First-principles data

Ni3 Pb4 Y4 (R3, #146), double counting: fixed, kelvin: 600 by PBEsol+DMFT at 600 K with a fixed double counting → magnetic ions' share of the states at the poorer edge of the gap by DMFT, taken as 0 if there is no gap or a wide band sets it 0.00 %
Ga2 Nb1 Rh5 Y2 (P4/mbm, #127) by DFT-r2SCAN → interband ε2 (3 eV) 16, interband ε2 (5 eV) 9.7
Ag7 Al5 Y1 (Imm2, #44) by DFT-r2SCAN → absorption of a small sphere in water (400 to 700 nm) 14 μm²/μm³, absorption of a small sphere in water (700 to 1350 nm) 4.1 μm²/μm³
CsCl-type TlI (Pm-3m) by BLYP (remark: negative for an imaginary frequency, so the structure is unstable in this method; without LO-TO splitting) → highest zone-center phonon frequency -26 cm-1; vs measured: zone-centre TO phonon 52 cm⁻¹ (CsCl type)
Au8 Y1 (I4/mmm, #139) by DFT-r2SCAN → plasma frequency 5.22 eV, rms Fermi velocity 7.71 ×10⁵ m/s, resistivity times mean free path 14.8 ×10⁻¹⁶ Ω m², lowest plasma frequency 4.73 eV, highest plasma frequency 6.09 eV, resistivity times mean free path along best axis 11.7 ×10⁻¹⁶ Ω m²
Si2 Te1 (Cmcm, #63) by r2SCAN + spin-orbit coupling (remark: The undoped crystal's own electrons and holes change the coefficient by 10 μV/K or more up to 10²⁰ per cm³ at 300 K, up to 10²⁰ at 600 K and up to 10²⁰ at 900 K, and the second set's often at heavier doping and lower temperature too. Those values, of which some even have their sign reversed, hang on the overlap, and on giving electrons and holes the same relaxation time. r2SCAN can close a real gap. HSE06 gives these bands a gap of 0.05 eV) → undoped Seebeck coefficient (a, 300 K) 9 μV/K, undoped Seebeck coefficient (a, 600 K) -9 μV/K, undoped Seebeck coefficient (a, 900 K) -12 μV/K, undoped Seebeck coefficient (b, 300 K) 52 μV/K, undoped Seebeck coefficient (b, 600 K) 78 μV/K, undoped Seebeck coefficient (b, 900 K) 74 μV/K
C4H12O3P2 (C2/c) by r2SCAN+rVV10 → vibrational free energy (50 K) 216 meV/atom, vibrational free energy (100 K) 215 meV/atom, vibrational free energy (200 K) 209 meV/atom, vibrational free energy (298 K) 199 meV/atom, vibrational free energy (600 K) 149 meV/atom, vibrational free energy (1000 K) 45 meV/atom
Mg3 O8 V2 (Cmce, #64) by HSE06, without spin-orbit coupling → computed band gap in the photodiode 5.10 eV
Cu4 Sr3 Zn2 (C2/m, #12) by DFT-r2SCAN → elastic constant (C46) -0.4 GPa
Ca1 Ga1 P1 (Pnma, #62) by DFT-r2SCAN → resistivity times mean free path along worst axis 351 ×10⁻¹⁶ Ω m²
beta-CaB<sub>4</sub>O<sub>7</sub>, hole carriers by HSE06 + spin-orbit coupling → Seebeck coefficient at 300 K (doping 1e+18 per cm³) 723 μV/K, Seebeck coefficient at 300 K (doping 1e+19 per cm³) 525 μV/K, Seebeck coefficient at 300 K (doping 1e+20 per cm³) 327 μV/K, Seebeck coefficient at 300 K (doping 1e+21 per cm³) 138 μV/K
P-4m2 Si3Ge(112) [diamond structure (110)] on R-3m RbLaSe2(10-14) by r2SCAN+rVV10 with HSE06 band edges → valence offset (film less substrate) 1.57 eV, conduction offset (film less substrate) -0.48 eV
Cr1 Mn8 Nb3 (Cm, #8) by DFT-r2SCAN → volume 14.6 Å³/atom
BaSrNiWO6 (F-43m) by r2SCAN+U → highest phonon frequency 842 cm-1, mean phonon frequency 313 cm-1, Debye temperature of the mean phonon frequency 601 K, widest phonon gap 89 cm-1, zero point energy 58.2 meV/atom, isochoric specific heat at 298 K 0.355 J/(g K)
Ba5 In5 Sn1 (P-6m2, #187) by DFT-r2SCAN → colour CIELAB (L*) 77, colour CIELAB (a*) 3, colour CIELAB (b*) 2, colour CIELAB (C*) 3
PdIn3 (Cmcm) by SG4 (remark: doubtful: it relaxed to a cell whose proportions differ from the given one's by over 8%) → computed band gap 0.00 eV
rhombohedral Sb (R-3m), dilute Sn solute by r2SCAN+rVV10 (remark: it replaces Sb) → heat of solution from its element -0.08 eV, heat of solution at saturation -0.06 eV, change of volume -4.5 Å³ per solute atom
Bi1 Cd1 Cl1 O2 (P2<sub>1</sub>/m, #11) by HSE06, corrected for spin-orbit coupling → formation energy -1.13 eV/atom
As2 Ba1 Sb1 (C2/m, #12) by MACE-MPA-0 (machine-learned potential) (remark: without LO-TO splitting) → highest zone-center phonon frequency 192 cm-1
Br1 F3 Pd1 Rb1 Tl1 (Pm, #6), -2% biaxial strain parallel to (001) by DFT-PBEsol → lowest optical phonon at the zone centre (negative if imaginary) 36.60 cm⁻¹
Ba1 In2 Se4 (Fddd, #70), Tm<sub>In</sub> defect, Wyckoff site 32h, x = 0.09, y = 0.3, z = 0.25, growth conditions giving the lowest defect formation energy by r2SCAN+rVV10 with HSE06 band edges → formation energy with Fermi level in mid gap 0.94 eV
Al1 B2 Ga1 O6 (R-3, #148) by DFT-r2SCAN → highest polar longitudinal frequency 1437 cm-1
P63/mcm Zr5Si3(0001) on P63/mmc MnTe(0001) by r2SCAN+rVV10 with HSE06 band edges (remark: this method failed a lab check: a barrier's change between two metals on one substrate) → electron barrier 0.548 eV, hole barrier 0.517 eV
As4 Mg1 Pd6 (P-6m2, #187) by DFT-r2SCAN → volume 16.5 Å³/atom
Ca2TaMoO6 (P21/c) by r2SCAN+U → rms displacement at 298 K (Ca, a) 0.081 Å, rms displacement at 298 K (Ca, b) 0.078 Å, rms displacement at 298 K (Ca, c) 0.086 Å, rms displacement at 298 K (Ta, a) 0.054 Å, rms displacement at 298 K (Ta, b) 0.052 Å, rms displacement at 298 K (Ta, c) 0.054 Å
S1 Se2 Y2 (Cmcm, #63) by HSE06 + spin-orbit coupling → undoped conductivity over relaxation time (a, 600 K) 1.4e-05 ×10¹⁸ per Ω m s, undoped conductivity over relaxation time (a, 900 K) 0.0016 ×10¹⁸ per Ω m s, undoped conductivity over relaxation time (b, 600 K) 1.1e-05 ×10¹⁸ per Ω m s, undoped conductivity over relaxation time (b, 900 K) 0.0012 ×10¹⁸ per Ω m s, undoped conductivity over relaxation time (c, 600 K) 1.8e-05 ×10¹⁸ per Ω m s, undoped conductivity over relaxation time (c, 900 K) 0.0019 ×10¹⁸ per Ω m s
C<sub>15</sub>H<sub>18</sub>ClIN<sub>2</sub>O<sub>2</sub>Pt (P-1, #2) by r2SCAN+rVV10 → energy above hull 204 meV/atom, cohesive energy 4.73 eV/atom, density 2.47 g/cm³, formation energy with spin-orbit coupling -0.184 eV/atom
Rb3Y3PuTe8 (R-3m) by r2SCAN+rVV10 → net magnetic moment 0.00 μB/atom
B2 O6 Sr1 Ti1 (R-3, #148) by DFT-r2SCAN → lattice thermal conductivity along a at 300 K by the Boltzmann equation in r2SCAN 6.56 W/(m K), lattice thermal conductivity along b at 300 K by the Boltzmann equation in r2SCAN 6.56 W/(m K), lattice thermal conductivity along c at 300 K by the Boltzmann equation in r2SCAN 3.40 W/(m K), free path beyond which half of the heat is carried at 300 K by the Boltzmann equation in r2SCAN 19.3 nm, mean lattice thermal conductivity with one isotope of each element at 300 K by the Boltzmann equation in r2SCAN 5.56 W/(m K), share of the heat-carrying phonons' scattering that is by four-phonon collisions at 300 K by the Boltzmann equation in r2SCAN 7.5 %
Cd2 S4 Sn1 (I-4, #82) by DFT-HSE06 → computed least direct gap 2.40 eV, computed band gap with spin-orbit coupling 2.37 eV, computed least direct gap with spin-orbit coupling 2.37 eV
Ca2 Ga7 Ir1 (P-4m2, #115) by DFT-r2SCAN → nearest neighbours (Ga–Ga) 2.49 Å, nearest neighbours (Ir–Ga) 2.53 Å, nearest neighbours (Ca–Ga) 3.16 Å
tau-Sc<sub>2</sub>Ni<sub>21</sub>B<sub>6</sub> by DFT-r2SCAN → nearest neighbours (Ni–B) 2.06 Å, nearest neighbours (Ni–Ni) 2.40 Å, nearest neighbours (Sc–Ni) 2.45 Å